r2SCAN predicts that monoclinic ReNa2Rb3O6 in C2/m, no. 12 has an effective mass m_n* for electrons 7° away from the c axis of 1.3 m_0, a m_e* at 7° from the (100) plane normal of 2.4 m_0 and an electron m* (∥ b) of 8.0 m_0.
r2SCAN+rVV10 predicts that orthorhombic K2Rb2P3 in Cmcm, no. 63 has a density of states effective mass for electrons of 1.6 m_0, a conduction band effective density of states N_c at 300 K of 5.1e+19 cm^-3, a separation between the lowest conduction band and the next one of the same spin of 0.07 eV, an effective hole mass of 2.3 m_0, a DOS effective mass m*_DOS (holes) of 2.4 m_0 and an effective density of states in the valence band at 300 K of 9.3e+19 cm^-3.
r2SCAN gives orthorhombic NbHfAs in Pnma, no. 62 a shear modulus of elasticity of 92.7 GPa, an elastic modulus of 236 GPa, a negative ratio of transverse to axial strain of 0.27, a density of 10.7 g/cc, a B of 172 GPa and a universal elastic anisotropy index of 0.45.
r2SCAN+rVV10 predicts that a-(ZrO2)0.75(BaO)0.25 (remark: a learned potential made the glass) has an optical relative permittivity ε_opt of 4.19 and a static dielectric constant ε_0 of 21.9.
MACE-MPA-0 (machine-learned potential) predicts that BaZnGe3 in I4mm has a wavenumber of the lowest-lying optical phonon at the Brillouin zone centre (negative if imaginary) of 76.10 cm⁻¹.
r2SCAN predicts that orthorhombic MoW11O36 in Pmmm, no. 47 has a hole effective mass along a of 1.2 m_0, an effective mass of holes in the b direction of 4.9 m_0 and a hole eff. mass (c direction) of 5.1 m_0.
r2SCAN+rVV10 gives monoclinic C6H9ClINO in P21/c, no. 14 an energy above the ground-state hull of 158 meV atom⁻¹, an atomization energy per atom of 4.38 eV atom⁻¹, a density of 2.12 g/cc and a formation energy per atom including spin-orbit coupling of -0.289 eV atom⁻¹.
r2SCAN gives Sr2Zn4In3Sn in P-4m2 a reflectivity at 450 nm of 56 %, a reflectivity at 550 nm of 56 %, a reflectivity at 633 nm of 59 % and a reflectivity at 650 nm of 58 %.
r2SCAN+rVV10 gives monoclinic SnGaSr2P in P21/m, no. 11 a threshold photon energy ħω_ib for interband absorption of 0.69 eV, an opaque-surface solar absorptance α_sol of 61 %, a daylight transmittance of a 10 nm film of 39 %, a spectral extent of optical hyperbolicity of 0.00 eV and an interband ε_2 averaged over 800–2500 nm of 8.7.
r2SCAN gives Sc6Sb5Se in C2/m a C46 of 17.1 GPa.
r2SCAN predicts that monoclinic ThK4O4 in C2/m, no. 12 has an energy above the ground-state hull of 25 meV atom⁻¹, an atomization energy per atom of 4.54 eV atom⁻¹, a density of 4.00 g/cc and a formation energy per atom including spin-orbit coupling of -2.239 eV atom⁻¹.
r2SCAN gives monoclinic neodymium(III) phosphate (evaluated at temperature T = 300 K) a frequency at which the normalised accumulated lattice thermal conductivity reaches 50% of 63 cm⁻¹ and a frequency at which the normalised accumulated lattice thermal conductivity reaches 90% of 193 cm⁻¹.